Simulation summary

Cs2RbInP2 (Ibam), In vacancy
functional: r²SCAN+rVV10 with HSE06 band edges
unpaired electrons (charge +3): 0.00
unpaired electrons (charge +2): 1
unpaired electrons (charge +1): 0.00
unpaired electrons (charge -2): 1
unpaired electrons (charge -3): 0.00